Calculated properties

Within PET-OMat-S (machine-learned potential), rhombohedral Ni₂FeTaO₆ (R3) is found to have a cell volume V (hexagonal axes) of 322.9 Å³, a number of formula units Z of 3 and a volume per atom of 10.76 Å³.
tetragonal Ca₄PbO₅ (I4/m) was studied in DFT-r2SCAN, where its cell volume V (20 atoms) equals 292.2 Å³.
rhombohedral ordered InP₀.₂As₀.₈ (R3m) was studied in DFT-PBEsol, where its cell volume V (hexagonal axes) equals 829.9 Å³ and its number of atoms in the cell equals 30.
Within r2SCAN+rVV10, monoclinic BiC₂O₃ (C2/m) is found to have a cell volume V of 325.0 Å³ and a number of atoms in the cell of 24.
triclinic WMo₂ (P1̄) was studied in EAM (force field), where its cell volume V (Z = 2) equals 94.70 Å³.
trigonal Mg₃Cd₂ZnSe₆ (P3m1) was studied in MACE-MPA-0+D3(BJ) (machine-learned potential), where its cell volume V equals 317.6 Å³ and its number of formula units Z equals 1.
monoclinic GeSi₃ (C2) was studied in PET-OMat-S (machine-learned potential), where its cell volume V equals 306.4 Å³ and its number of formula units Z equals 4.
orthorhombic Ta₂SiGe (Pmmm) was studied in DFT-PBE, where its cell volume V equals 65.79 Å³, its number of formula units Z equals 1 and its volume per atom equals 16.45 Å³.
Re2V2S7Te (P3m1) was studied in PBE+D3(BJ), where its cell volume V equals 206.1 Å³ and its number of atoms in the cell equals 12.
Within r2SCAN+rVV10, monoclinic CuOsBr₆ (C2/m) is found to have a cell volume V (16 atoms) of 430.6 Å³.
hexagonal LaPdSi (P6₃/mmc) was studied in DFT-PBEsol, where its cell volume V equals 130.6 Å³ and its number of atoms in the cell equals 6.
Within SevenNet-0 (machine-learned potential), tetragonal MoTiTe₄ (P4/mmm) is found to have a cell volume V (6 atoms) of 154.0 Å³ and a volume per atom of 25.67 Å³.
Within DFT-r2SCAN, rhombohedral double perovskite Sr₂CrOsO₆ is found to have a cell volume V (hexagonal axes) of 356.1 Å³ and a number of formula units Z of 3.
tetragonal CaRu₂As₂ (I4/mmm) was studied in r2SCAN+rVV10, where its cell volume V (Z = 2) equals 178.6 Å³.
trigonal Ge₂SnS₂Se₄ (P3m1) was studied in rVV10, where its cell volume V (9 atoms) equals 212.5 Å³ and its volume per atom equals 23.61 Å³.
Within MACE-MPA-0+D3(BJ) (machine-learned potential), monoclinic In₄GaSb₅ (Cm) is found to have a cell volume V of 668.9 Å³, a number of formula units Z of 2 and a volume per atom of 33.45 Å³.
Within r2SCAN+U+rVV10, triclinic Hg₂MnF₆ (P1̄) is found to have a cell volume V (Z = 2) of 258.1 Å³ and a volume per atom of 14.34 Å³.
cubic LaB₆ (lanthanum hexaboride) (Pm3̄m) was studied in DFT-PBE, where its cell volume V (7 atoms) equals 71.64 Å³.
Within DFT-PBEsol, KCdP (P-6m2) is found to have a cell volume V of 82.44 Å³, a number of formula units Z of 1 and a volume per atom of 27.48 Å³.
Within DFT-PBE, Cs3PtF5 (P4/mbm) is found to have a cell volume V of 441.8 Å³ and a number of formula units Z of 2.
Within DFT-r2SCAN, Ba4Pd3Ga (Pmm2) is found to have a cell volume V (Z = 1) of 258.5 Å³.
Within MACE-MPA-0 (machine-learned potential), hexagonal USn (P6₃/mmc) is found to have a cell volume V of 117.6 Å³ and a number of atoms in the cell of 4.
Within DFT-r2SCAN, rhombohedral Co₂Rh₄GaGe (R3̄m) is found to have a cell volume V (hexagonal axes, Z = 3) of 315.1 Å³.
rhombohedral ordered CdSn₀.₅Si₀.₅O₃ (R3) was studied in DFT-PBE, where its cell volume V (hexagonal axes, 30 atoms) equals 362.4 Å³.
Within GFN1-xTB (tight binding), trigonal ordered Ga₀.₅Al₀.₅P₀.₇₅Sb₀.₂₅ (P3m1) is found to have a cell volume V of 184.1 Å³ and a number of atoms in the cell of 8.
tetragonal Ta₄NiPt (I422) was studied in DFT-HSE06, where its cell volume V (Z = 2) equals 198.0 Å³ and its volume per atom equals 16.50 Å³.
monoclinic Ag₃Al₅ (P2/m) was studied in DFT-PBEsol, where its cell volume V equals 130.2 Å³ and its number of atoms in the cell equals 8.
Within DFT-r2SCAN, NiPtAl2 (P4/mmm) is found to have a cell volume V of 52.78 Å³ and a number of formula units Z of 1.
orthorhombic LaNiAl₄ (Cmcm) was studied in DFT-r2SCAN, where its cell volume V (Z = 4) equals 440.4 Å³.
chalcopyrite AuInTe₂ was studied in Hartree-Fock, where its cell volume V (16 atoms) equals 583.3 Å³ and its volume per atom equals 36.45 Å³.
Within DFT-r2SCAN, tetragonal NaLi₂BN₂ (I4/mmm) is found to have a cell volume V (12 atoms) of 125.0 Å³ and a volume per atom of 10.42 Å³.
Within MACE-MPA-0 (machine-learned potential), orthorhombic SrAlGaSe₄ (Ama2) is found to have a cell volume V (Z = 4) of 775.1 Å³ and a volume per atom of 27.68 Å³.